First-principles data

With MACE-MPA-0 (machine-learned potential), we obtain for KBaTi2O6 [Pmm2] a volume of the unit cell of 129.4 Å³ and a number of atoms in the cell of 10.
With r2SCAN meta-GGA, we obtain for tetragonal ordered Rb0.5K0.5SnSb [P4mm] a volume of the unit cell of 234.0 Å³ and a number of atoms in the cell of 6.